Within r2SCAN+rVV10, Ba2ZnTe2F2 [P-4m2] is found to have an elastic constant (C11) of 92.8 GPa, an elastic constant (C12) of 24.2 GPa, an elastic constant (C13) of 37.3 GPa, an elastic constant (C33) of 50.1 GPa, an elastic constant (C44) of 33.2 GPa and an elastic constant (C66) of 24.3 GPa.
CaGe [Cmcm] was studied in DFT-r2SCAN, where its elastic constant (C44) equals 34.2 GPa, its elastic constant (C55) equals 39.4 GPa and its elastic constant (C66) equals 35.8 GPa.
Within DFT-r2SCAN, Sc4SiS2 [Cmcm] is found to have an elastic constant (C44) of 40.8 GPa, an elastic constant (C55) of 55.6 GPa and an elastic constant (C66) of 82.5 GPa.
Zr5Pt [P4/mmm] was studied in DFT-r2SCAN, where its elastic constant (C11) equals 177 GPa, its elastic constant (C12) equals 78.9 GPa, its elastic constant (C13) equals 91.4 GPa, its elastic constant (C33) equals 115 GPa, its elastic constant (C44) equals 62.0 GPa and its elastic constant (C66) equals 37.1 GPa.
Within r2SCAN+rVV10, K2CeBr2Cl4 [C2/m] is found to have an elastic constant (C11) of 21.7 GPa, an elastic constant (C12) of 10.5 GPa, an elastic constant (C13) of 11.8 GPa, an elastic constant (C22) of 23.8 GPa, an elastic constant (C23) of 7.5 GPa and an elastic constant (C33) of 18.1 GPa.
MgInF5 [C2/c] was studied in DFT-r2SCAN, where its elastic constant (C44) equals 39.3 GPa, its elastic constant (C55) equals 68.1 GPa, its elastic constant (C66) equals 24.0 GPa, its elastic constant (C15) equals 61.0 GPa, its elastic constant (C25) equals -25.6 GPa and its elastic constant (C35) equals -19.1 GPa.
Within DFT-r2SCAN, Bi2CuVO7 [P-1] is found to have an elastic constant (C24) of 19.6 GPa, an elastic constant (C25) of 20.8 GPa, an elastic constant (C26) of 6.2 GPa, an elastic constant (C34) of 5.7 GPa, an elastic constant (C35) of 12.6 GPa and an elastic constant (C36) of 0.6 GPa.
Within r2SCAN+rVV10, CrSnS3 [P21/m] is found to have an elastic constant (C44) of 10.3 GPa, an elastic constant (C55) of 16.0 GPa, an elastic constant (C66) of 46.1 GPa, an elastic constant (C15) of 0.8 GPa, an elastic constant (C25) of -0.5 GPa and an elastic constant (C35) of -0.2 GPa.
W5Mo3 [P4/mmm] was studied in DFT-r2SCAN, where its elastic constant (C11) equals 537 GPa, its elastic constant (C12) equals 190 GPa, its elastic constant (C13) equals 185 GPa, its elastic constant (C33) equals 537 GPa, its elastic constant (C44) equals 135 GPa and its elastic constant (C66) equals 134 GPa.
AuGeP [C2] was studied in DFT-r2SCAN, where its elastic constant (C44) equals 73.5 GPa, its elastic constant (C55) equals 75.7 GPa, its elastic constant (C66) equals 29.2 GPa, its elastic constant (C15) equals -31.5 GPa, its elastic constant (C25) equals -1.9 GPa and its elastic constant (C35) equals -54.5 GPa.
Mg2ScWO6 [P1] was studied in r2SCAN+U, where its elastic constant (C45) equals -0.2 GPa, its elastic constant (C46) equals -5.1 GPa and its elastic constant (C56) equals 3.1 GPa.
Within DFT-r2SCAN, Sc2HfAl [P4/mmm] is found to have an elastic constant (C11) of 149 GPa, an elastic constant (C12) of 26.6 GPa, an elastic constant (C13) of 72.7 GPa, an elastic constant (C33) of 97.7 GPa, an elastic constant (C44) of 91.4 GPa and an elastic constant (C66) of 54.0 GPa.
ZrTaSi [Pnma] was studied in DFT-r2SCAN, where its elastic constant (C44) equals 120 GPa, its elastic constant (C55) equals 85.9 GPa and its elastic constant (C66) equals 135 GPa.
Within DFT-r2SCAN, Mg4Rh2Bi5 [P2/m] is found to have an elastic constant (C44) of 9.3 GPa, an elastic constant (C55) of 20.6 GPa, an elastic constant (C66) of 3.4 GPa, an elastic constant (C15) of 6.4 GPa, an elastic constant (C25) of 4.9 GPa and an elastic constant (C35) of 6.2 GPa.
Within DFT-r2SCAN, YPt2Cu2 [I4/mmm] is found to have an elastic constant (C11) of 164 GPa, an elastic constant (C12) of 114 GPa, an elastic constant (C13) of 130 GPa, an elastic constant (C33) of 216 GPa, an elastic constant (C44) of 34.9 GPa and an elastic constant (C66) of 48.0 GPa.
Within r2SCAN+rVV10, C7H11NO8Sr [P-1] is found to have an elastic constant (C45) of 9.4 GPa, an elastic constant (C46) of 0.0 GPa and an elastic constant (C56) of 0.0 GPa.
Sc6As5Te [C2/m] was studied in DFT-r2SCAN, where its elastic constant (C46) equals 16.5 GPa.
RhSiTe [P2_1/c] was studied in DFT-r2SCAN, where its elastic constant (C46) equals -22.3 GPa.
Within r2SCAN+rVV10, Y3GaTe6 [Cmc2_1] is found to have an elastic constant (C11) of 93.6 GPa, an elastic constant (C12) of 28.3 GPa, an elastic constant (C13) of 27.2 GPa, an elastic constant (C22) of 78.6 GPa, an elastic constant (C23) of 20.7 GPa and an elastic constant (C33) of 86.3 GPa.
Within DFT-r2SCAN, TlCd(NO2)3 [R3] is found to have an elastic constant (C15) of 0.2 GPa.
Within DFT-r2SCAN, CaNiPN [P4/nmm] is found to have an elastic constant (C11) of 213 GPa, an elastic constant (C12) of 78.0 GPa, an elastic constant (C13) of 82.2 GPa, an elastic constant (C33) of 281 GPa, an elastic constant (C44) of 80.1 GPa and an elastic constant (C66) of 54.5 GPa.
Within DFT-r2SCAN, MnCo3Zn [Cmcm] is found to have an elastic constant (C11) of 305 GPa, an elastic constant (C12) of 141 GPa, an elastic constant (C13) of 29.8 GPa, an elastic constant (C22) of 194 GPa, an elastic constant (C23) of 143 GPa and an elastic constant (C33) of 313 GPa.
Within r2SCAN+rVV10, C6H18SSi2 [C2/c] is found to have an elastic constant (C46) of -0.5 GPa.
Within r2SCAN+rVV10, C10H8I3N2Sb [P-1] is found to have an elastic constant (C44) of 3.4 GPa, an elastic constant (C55) of 4.3 GPa, an elastic constant (C66) of 24.9 GPa, an elastic constant (C14) of -1.3 GPa, an elastic constant (C15) of 1.5 GPa and an elastic constant (C16) of 10.6 GPa.